Computed values

DFT-PBE predicts that Al5Ga3N8 [Cm] has a cell volume (32 atoms) of 353.6 Å³ and a volume per atom of 11.05 Å³.

rSCAN gives Cu3Au-type ScPt₃ a cell volume V of 63.22 Å³, a number of atoms in the cell of 4 and a volume per atom of 15.80 Å³.

PET-MAD-S 1.6 (machine-learned potential) predicts that rock-salt ScS [Fm-3m] has a unit-cell volume of 141.6 Å³ and a number of atoms in the cell of 8.

DFT-PBEsol gives V₂WO₈ [Cm] a unit cell volume (Z = 2) of 281.7 Å³.

DFT (r2SCAN) gives Sr₂FeTaO₆ [P4/mmm] a unit cell volume (Z = 1) of 127.1 Å³ and a volume per atom of 12.71 Å³.

DFT (LDA) predicts that CsNaSe [P4/nmm] has a volume of the unit cell of 183.6 Å³ and a number of formula units Z of 2.

LAK gives LiLuNiGe [F-43m] a cell volume V (16 atoms) of 242.4 Å³ and a volume per atom of 15.15 Å³.

DFT (LDA) predicts that TeAsCl [P3m1] has a volume of the conventional unit cell of 75.31 Å³, a number of formula units Z of 1 and a volume per atom of 25.10 Å³.